Simulation summary

Compound	Space group	System	Theory	Result
Zr3NiIr2ZnGa2	Amm2	-	r²SCAN	Fermi-level DOS including spin-orbit effects 0.57 per eV per atom
K3PrBi2Se6	C2/m	-	r²SCAN+rVV10	electron effective mass 0.62 m₀
Ge5SeS4	C2/m	holes	HSE06+SOC	thermoelectric power at 900 K and a carrier density of 1e+18 cm⁻³ 80 uV/K; thermoelectric power at 900 K and a carrier density of 1e+19 cm⁻³ 147 uV/K; thermoelectric power at 900 K and a carrier density of 1e+20 cm⁻³ 112 uV/K
Sr2ZnNpS5	Cmc21	-	r²SCAN	energy above the convex hull 17 meV/atom; cohesive energy of the solid 4.62 eV atom⁻¹; theoretical density 4.88 g/cc; ΔEf with SOC -1.930 eV atom⁻¹
PbMn2Cl6	P-31m	-	r²SCAN	lattice parameter along the a axis 6.537 Å; c-axis lattice parameter 6.244 Å; theoretical density 3.807 g/cc; mean distance to the closest neighbouring atom 2.573 Å; closest atom–atom distance 2.530 Å
Li2Y2USe6	C2/m	-	r²SCAN+rVV10 shifted to the HSE06 gap	RI (λ = 589 nm, ⊥ ab plane) 2.37; real part of the refractive index at 589 nm with the electric field 24° off the a axis 2.53; real part of the refractive index at 589 nm with the electric field 24° off the b axis 2.54
Cd2FeGeO4	P1	-	r²SCAN+U	Pugh's ductility index (B/G) 2.63; longitudinal acoustic velocity 4.56 km s⁻¹; shear sound velocity 2.29 km s⁻¹; Debye velocity 2.57 km s⁻¹; Debye characteristic temperature 320 K; κ_min 0.89 W/(m·K)
CsLuS2	R-3m	electron carriers	r²SCAN+SOC	thermoelectric power at room temperature and a carrier density of 1e+18 cm⁻³ -506 uV/K; thermoelectric power at room temperature and a carrier density of 1e+19 cm⁻³ -310 uV/K; thermoelectric power at room temperature and a carrier density of 1e+20 cm⁻³ -133 uV/K; thermoelectric power at room temperature and a carrier density of 1e+21 cm⁻³ -34 uV/K